- AlTaS4 [P2/m]: r²SCAN+rVV10 electron effective mass 0.26 m_0
- Fd-3m Si(100) on I-42d ZnSiAs2(100), fit 2: DFT-HSE06 (remark: this method missed its lab check) valence band offset of Si with respect to ZnSiAs₂ -0.33 eV, conduction band offset of Si with respect to ZnSiAs₂ -0.90 eV
- Ti4AuSnC2 [P-6m2]: DFT-r2SCAN principal EFG component V_zz at the Sn site -32.2 ×10²¹ V/m², η_Q(Sn) 0.00, η_Q(C) 0.00
- tetragonal samarium palladium germanide (SmPd₂Ge₂) [#139]: DFT-r2SCAN Ge quadrupolar coupling constant C_Q (absolute value) 25.4 MHz, highest Ge NQR frequency 4.23 MHz
- YAgSSe [P21], at 6 GPa: optB88-vdW theoretical smallest valence-to-conduction band gap at the same k-point 1.028 eV
- cubic barium zinc tin oxide (BaZn₃Sn₄O₁₂) [#204]: DFT-r2SCAN mass-specific isochoric heat capacity at 298 K 0.394 J/(g K)
- monoclinic B1 Ca2 Cl1 O3 [#14], T = 600 K: DFT-r2SCAN cubic force at classical thermal amplitudes (% of harmonic) 20, Γ_4ph as a percentage of Γ_total for heat-carrying phonons 15, 100 × κ_C/(κ_P + κ_C) 26
- amorphous Hf₀.₅₅Zr₀.₄₅OxNy (N/(N+O) = 0.15): DFT-r2SCAN (remark: a learned potential made the glass) total dielectric constant (electronic + ionic) 22.7
- cubic Mg-Sc-Ni compound MgScNi₄ [#216]: DFT-r2SCAN volume 13.0 A^3/atom
- CsPb(BF4)3 [Cm]: r²SCAN shifted to the HSE06 gap energy at which direct absorption first reaches 1 per micrometre 8.54 eV, theoretical excess of the optical onset over the energy gap 0.00 eV, energy at which direct absorption first reaches 10 per micrometre 8.55 eV, direct contribution to the absorption coefficient at 589 nm 0.00 per μm, ideal solar cell efficiency η (thickness L = 0.5 μm, direct absorption) 0.0 %
- Ba2Bi2O2Se3 [C2/m]: r²SCAN+rVV10 per-axis rms displacement of Ba atoms from equilibrium at 298 K 0.100 Å, per-axis rms displacement of Bi atoms from equilibrium at 298 K 0.101 Å, per-axis rms displacement of O atoms from equilibrium at 298 K 0.105 Å, per-axis rms displacement of Se atoms from equilibrium at 298 K 0.112 Å
- tetragonal Hf-Ni-Ga compound HfNi₄Ga₃ [#123]: DFT-r2SCAN average interband dielectric loss factor ε″ over the 800–2500 nm band 26
- orthorhombic titanium oxide (Ti₂O₃) [#60], u: 5.7, double counting: following, bands: r2scan, kelvin: 600: r²SCAN+DMFT at 600 K with U = 5.7 eV DMFT magnetic-ion character of the band-edge states (lesser of the two edge values, 0 if there is no gap or a broad band defines it) 0.00 %
- Zn2GeSiP4 [I-4], temperature: 300, grain: 20, mass of: Si, mass: 70.0: Boltzmann equation in r²SCAN, with Si's mass set to 70 average lattice thermal conductivity at 300 K (BTE, r2SCAN) with the atomic mass of one element changed 40.23 W m-1 K-1, lattice thermal conductivity along the most conductive direction at 300 K (BTE, r2SCAN, atomic mass of one element changed) 40.43 W m-1 K-1, lowest directional κ_L at 300 K (r2SCAN, phonon BTE, mass of one element altered) 39.84 W m-1 K-1, ratio of maximum to minimum directional lattice thermal conductivity at 300 K from the Boltzmann transport equation with r2SCAN and an altered atomic mass for one element 1.01, direction-averaged κ_L at 300 K without isotope scattering (r2SCAN phonon BTE, modified atomic mass for one element) 42.71 W m-1 K-1, average phonon linewidth-to-frequency ratio at 300 K from the r2SCAN Boltzmann transport equation with the mass of one element modified 0.80 %
- trigonal Co1 Se1 Te1 [#156]: r²SCAN+rVV10 monolayer thickness between outermost atomic centers 2.87 Å, lattice strain on going from bulk to free-standing monolayer -4.4 %, interlayer distance in the bulk crystal 5.37 Å, minimum interatomic separation between neighbouring layers 3.48 Å
- monoclinic scandium selenide (Sc₂Se₃) [#15]: DFT-r2SCAN (remark: without LO-TO splitting) highest Γ-point phonon frequency 310 cm⁻¹
- monoclinic strontium hafnium oxide (Sr₂Hf₃O₈) [#12], T = 600 K: DFT-r2SCAN median heat-carrier MFP 31 nm, median group velocity of heat-carrying phonons 2.6 km s⁻¹, median lifetime of the phonons responsible for heat conduction 11 ps
- BiB3O6 [Pca21], Pb on Bi's site: r²SCAN with HSE06 band edges E(0/-) - E_VBM 1.26 eV, E_CBM - E(0/-) 4.12 eV
- monoclinic Li4 O5 Se1 [#15], N dopant on an O site (N_O), site 4e, (x, y, z) = (0, 0.37, 0.25), μ limit with the lowest defect E_form: r²SCAN with HSE06 band edges charge-state 0 formation energy (E_F at the VB maximum) 4.28 eV, charge-state -1 formation energy (E_F at the VB maximum) 7.02 eV
- trigonal ordered ZnS₀.₅Te₀.₅ [#156], +1.2% (112̄0) biaxial strain: DFT-HSE06 volume 24.7 A^3/atom
- triclinic As1 Ni1 O3 [#1]: r²SCAN+U elastic stiffness constant C44 39.2 GPa, elastic stiffness constant C55 73.0 GPa, elastic stiffness constant C66 56.7 GPa, elastic stiffness constant C14 6.4 GPa, elastic stiffness constant C15 16.9 GPa, elastic stiffness constant C16 -17.5 GPa
- Cd3Te2S [Cc]: DFT-r2SCAN bulk modulus B_0 46 GPa
- monoclinic calcium nitride (CaN) [#12]: DFT-r2SCAN G 37.2 GPa, Young's modulus 91.4 GPa, transverse contraction ratio 0.23, volumetric mass density 2.56 g cm⁻³, incompressibility K 52.7 GPa, universal anisotropy index A^U 0.80
- orthorhombic Sr-Mg-Ag-Sn compound SrMgAgSn₂ [#22]: DFT-r2SCAN electronic density of states near the Fermi level (within about 0.4 eV) 0.221 states/eV per atom
- trigonal cadmium gallium aluminum nitride (CdGa₃₂Al₃N₃₆) [#143]: DFT-r2SCAN bulk modulus B_0 194 GPa
- cubic Th-V-Al compound ThV₂Al₂₀ [#227]: DFT-r2SCAN volume 16.4 A^3/atom
- FeB-type TiSi [#62]: SCAN (remark: doubtful: it includes the strain energy of another functional's geometry) enthalpy of formation -0.78 eV per atom; vs experimental value: formation enthalpy -39.2 kcal/mol (orthorhombic)
- cubic Ba1 Na1 O6 Ta1 Ti1 [#216]: DFT-HSE06 volume 12.4 A^3/atom
- triclinic copper magnesium manganese oxide (CuMgMn₄O₈) [#1]: r²SCAN+U elastic stiffness constant C11 294 GPa, elastic stiffness constant C12 85.7 GPa, elastic stiffness constant C13 118 GPa, elastic stiffness constant C22 259 GPa, elastic stiffness constant C23 130 GPa, elastic stiffness constant C33 197 GPa
- tetragonal Mg-Ag-Ga compound Mg₃Ag₂Ga [#123]: DFT-r2SCAN electronic DOS at the Fermi energy 0.27 per eV per atom
- cubic manganese zinc carbide (Mn₃ZnC) [#221], (111) surface, terminated by half a layer of C over Mn₃Zn: DFT-r2SCAN half the trace of the surface stress tensor (tensile positive) 1.0 N/m
- hexagonal barium gallium oxide (BaGa₁₂O₁₉) [#186]: DFT-HSE06 enthalpy of formation -2.03 eV per atom